crystal; space group; theory; remark; result
tetragonal TaPt2Ni; I4/mmm, #139; DFT-r2SCAN; -; "conventional cell volume 115.8 Å³; number of atoms in the cell 8"
orthorhombic Na2W2O7; Cmc21, #36; r²SCANh; -; "conventional cell volume 548.7 Å³; number of atoms in the cell 44"
monoclinic ZrMo5N6; C2/m, #12; DFT-PBEsol; -; "conventional cell volume 242.6 Å³; number of formula units Z 2"
LuNi4Al; F-43m; DFT-HSE06; -; conventional cell volume (24 atoms) 316.4 Å³
cubic ZnCu2; Fd-3m, #227; DFT-HSE06; -; "conventional cell volume 323.7 Å³; number of atoms in the cell 24"
cubic Ir3Rh; Pm-3m, #221; DFT-PBE; -; "conventional cell volume 57.35 Å³; number of atoms in the cell 4"
tetragonal CsRbSn2Cl6; P4/mmm, #123; DFT (LDA); -; "conventional cell volume 319.8 Å³; number of formula units Z 1"
Sr8ON4; F-43m; r²SCAN+rVV10; -; "conventional cell volume 1295 Å³; number of formula units Z 4; volume per atom 24.90 Å³"
trigonal Ir2InO6; P-31m, #162; SevenNet-l3i5 (machine-learned potential); -; "conventional cell volume (Z = 1) 108.9 Å³; volume per atom 12.10 Å³"
tetragonal ScRh2NiB; P4/mmm, #123; rev-vdW-DF2; -; "conventional cell volume (5 atoms) 65.25 Å³; volume per atom 13.05 Å³"
hexagonal K3P; P63/mmc, #194; PET-OMat-S (machine-learned potential); -; "conventional cell volume (8 atoms) 290.2 Å³; volume per atom 36.27 Å³"
hexagonal In3TaSe2; P-6m2, #187; r²SCAN+rVV10; -; "conventional cell volume 144.5 Å³; number of atoms in the cell 6; volume per atom 24.08 Å³"
tetragonal NbNiCo2; P4/mmm, #123; DFT-PBEsol; -; conventional cell volume (Z = 1) 46.56 Å³
hexagonal CaInAs; P63/mmc, #194; DFT-PBEsol; -; conventional cell volume (6 atoms) 147.9 Å³
hcp Pt; P63/mmc, #194; r²SCAN+rVV10; -; "conventional cell volume 30.44 Å³; number of atoms in the cell 2"
ScMg3In4; I4/mmm; DFT-r2SCAN; -; "conventional cell volume 356.3 Å³; number of formula units Z 2"
Te; C2/m; PBE+D3; doubtful: it relaxed to a cell whose proportions differ from the given one's by over 8%; conventional cell volume (6 atoms) 195.1 Å³
cubic SrPd4Ag; F-43m, #216; DFT-PBEsol; -; "conventional cell volume 429.1 Å³; number of atoms in the cell 24"
hexagonal Zr5CoSb3; P63/mcm, #193; DFT-r2SCAN; -; "conventional cell volume 373.1 Å³; number of atoms in the cell 18; volume per atom 20.73 Å³"
C14H18Ag2Cl4As2; C2/m; rVV10; -; "conventional cell volume 980.8 Å³; number of formula units Z 2; volume per atom 12.26 Å³"
orthorhombic CrFe2B3; Amm2, #38; MACE-MPA-0 (machine-learned potential); -; conventional cell volume (Z = 4) 191.5 Å³
tetragonal Cu2InAuSn2; P-4m2, #115; HISS+SOC; -; conventional cell volume (Z = 1) 120.1 Å³
orthorhombic ordered CdSe0.75S0.25; Pmn21, #31; r²SCAN+rVV10; -; "conventional cell volume (16 atoms) 440.3 Å³; volume per atom 27.52 Å³"
alpha-FeP4; P21/c, #14; vdW-DF-cx; -; "conventional cell volume (Z = 6) 426.9 Å³; volume per atom 14.23 Å³"